Computed values

We ran rev-vdW-DF2 on W2TiMoSe8 (Pmm2) and found that its unit cell volume (12 atoms) is 249.1 Å³.
We ran PET-OMat-S (machine-learned potential) on triclinic Ge1 Mg4 N8 Si1 Sn2 (P1) and found that its unit cell volume (16 atoms) is 205.7 Å³.
When rhombohedral Al2 Co4 Ni1 Ru1 (R-3m) is calculated with PET-OMat-S (machine-learned potential), the unit cell volume (hexagonal axes, Z = 3) is 285.3 Å³.
When L12 TiPd3 (Pm-3m) is calculated with optPBE-vdW, the unit cell volume (Z = 1) is 60.91 Å³.
We ran DFT (PBEsol) on MgSnZn2O4 (Cm) and found that its unit cell volume is 209.2 Å³ and its number of atoms in the cell is 16.
When monoclinic Al1 Ga5 P2 Sb4 (C2) is calculated with PET-MAD-S 1.6 (machine-learned potential), the unit cell volume (24 atoms) is 617.2 Å³.
When hexagonal Fe6 Ge6 Zr1 (P6/mmm) is calculated with DFT (r2SCAN), the unit cell volume (13 atoms) is 180.7 Å³.
When monoclinic Cr1 Cu2 Fe1 O4 (P2/m) is calculated with r²SCAN+U, the unit cell volume is 89.60 Å³ and the number of formula units Z is 1.
We ran r²SCAN+rVV10 on monoclinic Au1 Se4 V2 (Cm) and found that its unit cell volume is 278.0 Å³, its number of formula units Z is 2 and its volume per atom is 19.86 Å³.
We ran DFT (PBE) on orthorhombic B3 V2 (Cmcm) and found that its unit cell volume (Z = 4) is 166.4 Å³ and its volume per atom is 8.318 Å³.
When tetragonal Co1 La1 P2 Ru1 (I-4m2) is calculated with DFT (r2SCAN), the unit cell volume is 169.3 Å³ and the number of formula units Z is 2.
We ran hybrid DFT (HSE06) on zinc-blende Ge₀.₅Si₀.₅ (F-43m) and found that its unit cell volume is 171.0 Å³ and its number of atoms in the cell is 8.
When cubic Ca6 O8 Zr1 (Fm-3m) is calculated with DFT (r2SCAN), the unit cell volume is 868.9 Å³ and the number of formula units Z is 4.
When minrecordite CaZnC₂O₆ is calculated with MACE-MPA-0 (machine-learned potential), the unit cell volume (hexagonal axes, Z = 3) is 335.2 Å³.
We ran hybrid DFT (HSE06) on tetragonal Mo3 Ti1 (P4/nmm) and found that its unit cell volume (8 atoms) is 124.0 Å³ and its volume per atom is 15.50 Å³.
When Mn3PtN (P-4m2) is calculated with PET-OMat-S (machine-learned potential), the unit cell volume (Z = 1) is 63.07 Å³.
We ran DFT (PBEsol) on zircon-type ScAsO₄ (I4₁/amd) and found that its unit cell volume is 278.5 Å³ and its number of formula units Z is 4.
We ran DFT (PBEsol) on tetragonal In1 N6 Sc4 Y1 (P4mm) and found that its unit cell volume (Z = 1) is 144.1 Å³ and its volume per atom is 12.01 Å³.
When Au4Si2TeSe5 (Cm) is calculated with DFT (PBEsol), the unit cell volume is 610.7 Å³ and the number of formula units Z is 2.
When tetragonal Ba2 Nb1 O6 Sc1 (P4/mmm) is calculated with DFT (r2SCAN), the unit cell volume is 140.7 Å³, the number of atoms in the cell is 10 and the volume per atom is 14.07 Å³.
When trigonal Ge2 S3 Sc2 Se2 (P3m1) is calculated with rVV10, the unit cell volume is 203.1 Å³ and the number of formula units Z is 1.
When orthorhombic Si1 Sn1 (Pmma) is calculated with optB86b-vdW, the unit cell volume is 108.6 Å³ and the number of formula units Z is 2.
When rhombohedral Ir2 Li4 Pd1 Pt2 (R-3m) is calculated with r²SCAN+rVV10, the unit cell volume (hexagonal axes) is 365.6 Å³ and the number of atoms in the cell is 27.
We ran r²SCAN+D3(BJ) on Sn3SSe3Te2 (P3m1) and found that its unit cell volume is 249.6 Å³, its number of atoms in the cell is 9 and its volume per atom is 27.73 Å³.